DFT results

compound  space group  method  net magnetization [T]  electron spin polarisation at ε_F [%]
yttrium silver germanide Y2AgGe  P2_1/m  r2SCAN  0.10  33
copper nickel manganese sulfide CuNiMnS4  Imma  r2SCAN  0.21  -69